- orthorhombic Zr3Bi2Sb (space group Cmcm, No. 63): r2SCAN+rVV10 volume-specific absorption cross-section σ_abs/V of a small sphere in H₂O (400–700 nm) 12 μm²/μm³, volume-specific absorption cross-section σ_abs/V of a small sphere in H₂O (700–1350 nm) 4.2 μm²/μm³
- tetragonal Cr4MnAl (space group P4/mmm, No. 123): r²SCAN volume-specific absorption cross-section σ_abs/V of a small sphere in H₂O (400–700 nm) 9.7 μm²/μm³, volume-specific absorption cross-section σ_abs/V of a small sphere in H₂O (700–1350 nm) 3.8 μm²/μm³
- LaRh3PtB (space group P6/mmm): r²SCAN volume-specific absorption cross-section σ_abs/V of a small sphere in H₂O (400–700 nm) 14 μm²/μm³, volume-specific absorption cross-section σ_abs/V of a small sphere in H₂O (700–1350 nm) 4.7 μm²/μm³
- cubic HfTiCuZn (space group F-43m, No. 216): r²SCAN volume-specific absorption cross-section σ_abs/V of a small sphere in H₂O (400–700 nm) 16 μm²/μm³, volume-specific absorption cross-section σ_abs/V of a small sphere in H₂O (700–1350 nm) 5.9 μm²/μm³
- LaAs2P (space group Pm): r²SCAN volume-specific absorption cross-section σ_abs/V of a small sphere in H₂O (400–700 nm) 8.4 μm²/μm³, volume-specific absorption cross-section σ_abs/V of a small sphere in H₂O (700–1350 nm) 3.4 μm²/μm³
- tetragonal AgAu14Sn (space group P4/mmm, No. 123): r²SCAN volume-specific absorption cross-section σ_abs/V of a small sphere in H₂O (400–700 nm) 27 μm²/μm³, volume-specific absorption cross-section σ_abs/V of a small sphere in H₂O (700–1350 nm) 1.8 μm²/μm³
- monoclinic Th6AsSe2S3 (space group C2/m, No. 12): r²SCAN volume-specific absorption cross-section σ_abs/V of a small sphere in H₂O (400–700 nm) 38 μm²/μm³, volume-specific absorption cross-section σ_abs/V of a small sphere in H₂O (700–1350 nm) 4.1 μm²/μm³
- cubic Laves phase LuAl2 (space group Fd-3m, No. 227): r²SCAN volume-specific absorption cross-section σ_abs/V of a small sphere in H₂O (400–700 nm) 11 μm²/μm³, volume-specific absorption cross-section σ_abs/V of a small sphere in H₂O (700–1350 nm) 3.9 μm²/μm³
- orthorhombic Rh2TaIn (space group Pmmm, No. 47): r²SCAN volume-specific absorption cross-section σ_abs/V of a small sphere in H₂O (400–700 nm) 13 μm²/μm³, volume-specific absorption cross-section σ_abs/V of a small sphere in H₂O (700–1350 nm) 6.8 μm²/μm³
- rhombohedral LaMgPt4Al2 (space group R-3m, No. 166): r²SCAN volume-specific absorption cross-section σ_abs/V of a small sphere in H₂O (400–700 nm) 23 μm²/μm³, volume-specific absorption cross-section σ_abs/V of a small sphere in H₂O (700–1350 nm) 3.5 μm²/μm³
- tetragonal Sr2Zn3InAl4 (space group P-4m2, No. 115): r²SCAN volume-specific absorption cross-section σ_abs/V of a small sphere in H₂O (400–700 nm) 12 μm²/μm³, volume-specific absorption cross-section σ_abs/V of a small sphere in H₂O (700–1350 nm) 6.7 μm²/μm³
- monoclinic La2Mg3Ni2In (space group Cm, No. 8): r²SCAN volume-specific absorption cross-section σ_abs/V of a small sphere in H₂O (400–700 nm) 16 μm²/μm³, volume-specific absorption cross-section σ_abs/V of a small sphere in H₂O (700–1350 nm) 5.2 μm²/μm³
- hexagonal LaAg5 (space group P6/mmm, No. 191): r²SCAN volume-specific absorption cross-section σ_abs/V of a small sphere in H₂O (400–700 nm) 31 μm²/μm³, volume-specific absorption cross-section σ_abs/V of a small sphere in H₂O (700–1350 nm) 4.3 μm²/μm³
- tetragonal ZrTi5Mn4 (space group P4/mmm, No. 123): r²SCAN volume-specific absorption cross-section σ_abs/V of a small sphere in H₂O (400–700 nm) 12 μm²/μm³, volume-specific absorption cross-section σ_abs/V of a small sphere in H₂O (700–1350 nm) 5.2 μm²/μm³
- orthorhombic Sr8In2Al (space group Immm, No. 71): r²SCAN volume-specific absorption cross-section σ_abs/V of a small sphere in H₂O (400–700 nm) 29 μm²/μm³, volume-specific absorption cross-section σ_abs/V of a small sphere in H₂O (700–1350 nm) 6.0 μm²/μm³
- tetragonal PrAu2Al2 (space group P4/nmm, No. 129): r²SCAN volume-specific absorption cross-section σ_abs/V of a small sphere in H₂O (400–700 nm) 22 μm²/μm³, volume-specific absorption cross-section σ_abs/V of a small sphere in H₂O (700–1350 nm) 5.7 μm²/μm³
- hexagonal Gd2PdSi3 (space group P6/mmm, No. 191): r²SCAN volume-specific absorption cross-section σ_abs/V of a small sphere in H₂O (400–700 nm) 13 μm²/μm³, volume-specific absorption cross-section σ_abs/V of a small sphere in H₂O (700–1350 nm) 5.7 μm²/μm³
- cubic Ti3IrAl2C (space group Fd-3m, No. 227): r²SCAN volume-specific absorption cross-section σ_abs/V of a small sphere in H₂O (400–700 nm) 15 μm²/μm³, volume-specific absorption cross-section σ_abs/V of a small sphere in H₂O (700–1350 nm) 6.3 μm²/μm³
- hexagonal SrPt4B (space group P6/mmm, No. 191): r²SCAN volume-specific absorption cross-section σ_abs/V of a small sphere in H₂O (400–700 nm) 17 μm²/μm³, volume-specific absorption cross-section σ_abs/V of a small sphere in H₂O (700–1350 nm) 4.8 μm²/μm³
- orthorhombic Mg2RuIn (space group Immm, No. 71): r²SCAN volume-specific absorption cross-section σ_abs/V of a small sphere in H₂O (400–700 nm) 11 μm²/μm³, volume-specific absorption cross-section σ_abs/V of a small sphere in H₂O (700–1350 nm) 7.7 μm²/μm³
- tetragonal ZrRhAu2 (space group P4/nmm, No. 129): r²SCAN volume-specific absorption cross-section σ_abs/V of a small sphere in H₂O (400–700 nm) 12 μm²/μm³, volume-specific absorption cross-section σ_abs/V of a small sphere in H₂O (700–1350 nm) 6.5 μm²/μm³
- orthorhombic Tb2OsB6 (space group Pbam, No. 55): r²SCAN volume-specific absorption cross-section σ_abs/V of a small sphere in H₂O (400–700 nm) 9.6 μm²/μm³, volume-specific absorption cross-section σ_abs/V of a small sphere in H₂O (700–1350 nm) 3.2 μm²/μm³
- hexagonal Zr2Ni3Si (space group P63/mmc, No. 194): r²SCAN volume-specific absorption cross-section σ_abs/V of a small sphere in H₂O (400–700 nm) 13 μm²/μm³, volume-specific absorption cross-section σ_abs/V of a small sphere in H₂O (700–1350 nm) 4.5 μm²/μm³
- tetragonal MoPt2Cu (space group P4/mmm, No. 123): r²SCAN volume-specific absorption cross-section σ_abs/V of a small sphere in H₂O (400–700 nm) 9.2 μm²/μm³, volume-specific absorption cross-section σ_abs/V of a small sphere in H₂O (700–1350 nm) 3.4 μm²/μm³